We ran r2SCAN+rVV10 on La4As3 (I-43d) and found that its formation energy is -1.6 eV/atom. When Na2Pd(SeO4)2 (P-1) is calculated with DFT (r2SCAN), the formation energy is -1.1 eV/atom. When Ba2Au17 (R-3m) is calculated with DFT (r2SCAN), the formation energy is -0.3 eV/atom. We ran DFT (r2SCAN) on Sr5SnSi2 (I4/mcm) and found that its formation energy is -0.6 eV/atom. When Hg4SnGe3S4 (P3m1) is calculated with PET-OMAD-S (machine-learned potential) (remark: doubtful: it relaxed to a cell whose proportions differ from the given one's by over 8%), the formation energy is -0.2 eV/atom. We ran DFT-PBEsol on Co2AgCu (Cm) and found that its formation energy is 0.2 eV/atom. We ran DFT (r2SCAN) on ScTa4C5 (I4/m) and found that its formation energy is -0.8 eV/atom. We ran DFT (r2SCAN) on PrMo6Se8 (R-3) and found that its formation energy is -0.9 eV/atom. When Ta2NbTe6 (C2/m) is calculated with r2SCAN+rVV10, the formation energy is -0.5 eV/atom. When HoNiSb (F-43m) is calculated with BEEF-vdW, the formation energy is -0.9 eV/atom. We ran DFT (r2SCAN) on Sr3Mg4Ge4 (Immm) and found that its formation energy is -0.6 eV/atom. When C8H24Cl2AgN4O8 (P-1) is calculated with r2SCAN+D3(BJ), the formation energy is -0.2 eV/atom. We ran hybrid DFT (HSE06) on Ag2CuAl3 (P4/mmm) (remark: doubtful: it includes the strain energy of another functional's geometry) and found that its formation energy is 0.0 eV/atom. When Pd8Bi3Te (Cm) is calculated with DFT (r2SCAN), the formation energy is -0.2 eV/atom. When In5GaP3As3 (Cm) is calculated with DFT (LDA), the formation energy is -0.2 eV/atom. When Ra2YIrO6 (Fm-3m) is calculated with DFT (r2SCAN), the formation energy is -2.6 eV/atom. We ran optB88-vdW on TiMo2Sb (P42/mmc) (remark: doubtful: it includes the strain energy of another functional's geometry) and found that its formation energy is -0.1 eV/atom. We ran DFT (r2SCAN) on Ni2Cu3Al3 (P-62m) and found that its formation energy is -0.4 eV/atom. We ran DFT (LDA) on LaBi2O4I (P4/mmm) and found that its formation energy is -2.3 eV/atom. We ran DFT (r2SCAN) on orthorhombic Cu8SiS6 and found that its formation energy is -0.3 eV/atom. We ran r2SCAN+U on Ba2YCoO5 (P21/c) and found that its formation energy is -2.8 eV/atom. When AgAu3TeSe (Cm) is calculated with HSE06+D3(BJ) (remark: doubtful: it includes the strain energy of another functional's geometry), the formation energy is 0.1 eV/atom. We ran DFT (r2SCAN) on Na3Ag3ZnCl8 (R-3m) and found that its formation energy is -1.4 eV/atom. When Al2NP (P3m1) is calculated with DFT-PBEsol, the formation energy is -0.7 eV/atom. We ran DFT (r2SCAN) on Hf3Co2In3 (P-62m) and found that its formation energy is -0.3 eV/atom. When Ge3SSeTe (Imm2) is calculated with DFT-PBEsol, the formation energy is -0.2 eV/atom. When La2SnSe4 (C2/m) is calculated with r2SCAN+rVV10, the formation energy is -1.7 eV/atom. We ran DFT (r2SCAN) on MgPd5Au6 (Cmmm) and found that its formation energy is -0.3 eV/atom. We ran rMS-RPBEl on LiCa2SbO (P4/mmm) and found that its formation energy is -1.6 eV/atom. We ran DFT (r2SCAN) on SrPtS3 (Pnma) and found that its formation energy is -1.2 eV/atom. When Fe2Ga3Al5 (P4/nmm) is calculated with DFT (r2SCAN), the formation energy is -0.1 eV/atom. When PbB2O3F2 (P31m) is calculated with rev-vdW-DF2, the formation energy is -2.5 eV/atom.